Calculated properties

When Mg2O3Rb2 (P21/c, no. 14) is calculated with r²SCAN, the volume of the conventional unit cell (Z = 2) is 224.8 Å³ and the volume per atom is 16.06 Å³. When AsBrSe (P21/m, no. 11) is calculated with r2SCAN+rVV10, the unit cell volume is 159.4 Å³ and the number of formula units Z is 2. We ran MACE-MPA-0 (machine-learned potential) on HfNbTiO6 (Imm2) and found that its unit cell volume (18 atoms) is 187.2 Å³. We ran r²SCAN on Be2DySi2 (I4/mmm, no. 139) and found that its unit-cell volume is 146.4 Å³ and its number of atoms in the cell is 10.